First-principles data

| Formula | Theory | Theoretical VBM–CBM gap [eV] |
|---|---|---|
| olivine LiFeAsO$_{4}$ | HSE06 | 2.77 |